Calculated properties

Y₂ReO₆ (P4₂/mnm)
functional: r²SCAN
density: 6.28 g/cm³
energy above competing phases: 92 meV/atom
cohesive energy: 6.54 eV/atom

MgZrIrCo (F4̄3m), (110) in-plane biaxial strain of +1.5%
functional: r²SCAN
density: 9.660 g/cm³
mean distance to the nearest neighbour: 2.710 Å
shortest distance from Zr to its first shell of neighbours: 2.709 Å
longest distance from Zr to its first shell of neighbours: 2.763 Å
strain normal to the (110) plane: -1.127 %

Zn4BeS5 (I-4m2)
functional: r²SCAN
density: 3.87 g/cm³
energy above competing phases: 22 meV/atom
cohesive energy: 3.45 eV/atom

MgMnTa₂Se₆ (P1)
functional: r2SCAN+rVV10
density: 6.93 g/cm³
energy above competing phases: 41 meV/atom
cohesive energy: 4.82 eV/atom
states at Fermi level: 0.33 per eV per atom

BiInWSe5 (P1)
functional: r2SCAN+rVV10
density: 7.39 g/cm³
energy above competing phases: 43 meV/atom
cohesive energy: 3.92 eV/atom

LaPtSi (I41md)
functional: r²SCAN
density: 9.02 g/cm³
energy above competing phases: -62 meV/atom
cohesive energy: 6.01 eV/atom
states at Fermi level: 0.63 per eV per atom

amorphous W33Ti16Te51 oxide
functional: r2SCAN+rVV10
remark: a learned potential made the glass
density: 5.657 g/cm³
Young's modulus: 49.126 GPa
mean coordination of the cations: 4.740
mean bond length: 1.921 Å
formation energy: -1.861 eV/atom

Hg₉Al₂Ge₄F₂₄ (P1̄)
functional: r2SCAN+D4
density: 7.45 g/cm³
energy above competing phases: 18 meV/atom
states at Fermi level: 0.05 per eV per atom

Ba₂Pd₃AgIn₄ (P4̄m2)
functional: r²SCAN
density: 7.64 g/cm³

amorphous Si₁₃.₅Hf₁₂.₈Al₈.₃O₆₅.₃
functional: r2SCAN+rVV10
remark: a learned potential made the glass
density: 5.01 g/cm³

BaFeSi₃O₉ (Cc)
functional: r2SCAN+U
density: 3.79 g/cm³

Ba₂Ru₇O₁₈ (P1̄)
functional: r²SCAN
density: 6.46 g/cm³
energy above competing phases: -4 meV/atom
cohesive energy: 5.19 eV/atom

amorphous Ni70B30
functional: r²SCAN
remark: a learned potential made the glass
density: 8.06 g/cm³

amorphous Ta₂₅.₈Si₃.₂O₇₁
functional: r2SCAN+rVV10
remark: a learned potential made the glass
density: 6.884 g/cm³
Young's modulus: 89.673 GPa
mean coordination of the cations: 5.411
mean bond length: 1.923 Å
formation energy: -3.010 eV/atom

rutile SnO₂ (P4₂/mnm)
functional: r2SCAN+rVV10
density: 6.95 g/cm³
energy above competing phases: -548 meV/atom
cohesive energy: 5.01 eV/atom
lab value: density = 7 g/cm³ (288 to 298 K), cohesive energy = 4.76 eV per atom (heats of formation)

Hf₁₅Re₉Ir₈ (F4̄3m)
functional: r²SCAN
density: 17.87 g/cm³
energy above competing phases: 69 meV/atom
cohesive energy: 7.60 eV/atom
states at Fermi level: 0.33 per eV per atom

Hg₂Mg₂Se₃Te (P4̄m2)
functional: r²SCAN
density: 5.782 g/cm³
mean distance to the nearest neighbour: 2.643 Å
lattice constant a: 4.390 Å
lattice constant c: 12.14 Å
mean distance from the Mg site to its 4 nearest neighbours: 2.592 Å

PtTe₅ (P3̄m1)
functional: r²SCAN
density: 7.37 g/cm³
energy above competing phases: 64 meV/atom
cohesive energy: 2.99 eV/atom
states at Fermi level: 0.03 per eV per atom

GeSb4S4 (P-3m1)
functional: r2SCAN+D4
density: 4.97 g/cm³
energy above competing phases: 104 meV/atom
states at Fermi level: 0.03 per eV per atom

NbCo₄Ga₃ (I4/mmm)
functional: GGA-PBEsol
density: 9.219 g/cm³
mean distance to the nearest neighbour: 2.494 Å
lattice constant a: 4.087 Å
lattice constant c: 11.60 Å
mean distance from the Nb site to its 8 nearest neighbours: 2.528 Å

Ti2CN (R-3m)
functional: r²SCAN
density: 5.16 g/cm³
energy above competing phases: 8 meV/atom
cohesive energy: 6.94 eV/atom
states at Fermi level: 0.33 per eV per atom

K7NaZn4Ge4O15(O2) (P21)
functional: r²SCAN
density: 3.77 g/cm³
cohesive energy: 4.12 eV/atom

Lu₂RuO₆ (Pbca)
functional: r²SCAN
density: 8.32 g/cm³
energy above competing phases: 13 meV/atom
cohesive energy: 6.13 eV/atom

IrV2O5 (P4/mmm)
functional: r2SCAN+U
density: 7.06 g/cm³
energy above competing phases: 310 meV/atom
states at Fermi level: 0.13 per eV per atom

In4Bi3Te (P4mm)
functional: r2SCAN+rVV10
density: 8.14 g/cm³
energy above competing phases: 37 meV/atom
cohesive energy: 2.69 eV/atom
states at Fermi level: 0.27 per eV per atom

Ag₂OF (Pbam)
functional: r²SCAN
density: 7.42 g/cm³
energy above competing phases: 30 meV/atom
cohesive energy: 2.99 eV/atom

antiperovskite Er₃TlC
functional: r²SCAN
density: 10.58 g/cm³
energy above competing phases: -164 meV/atom
states at Fermi level: 0.05 per eV per atom

VW₂B₄ (Immm)
functional: r²SCAN
density: 11.79 g/cm³
energy above competing phases: 32 meV/atom
cohesive energy: 7.01 eV/atom
states at Fermi level: 0.31 per eV per atom

Nb₅Cu₄Si₄ (I4/m)
functional: r²SCAN
density: 7.42 g/cm³
energy above competing phases: -13 meV/atom
cohesive energy: 5.65 eV/atom
states at Fermi level: 0.28 per eV per atom

Sr₆AlRu₂O₁₂ (C2/m)
functional: r²SCAN
density: 5.59 g/cm³

amorphous Ta56Ti29Ba15 oxide
functional: r2SCAN+rVV10
remark: a learned potential made the glass
density: 6.427 g/cm³
Young's modulus: 80.689 GPa
mean coordination of the cations: 6.052
mean bond length: 2.148 Å
formation energy: -3.176 eV/atom

Li23CuMn4Cl32 (C2/m)
functional: r2SCAN+U
density: 2.40 g/cm³
energy above competing phases: 11 meV/atom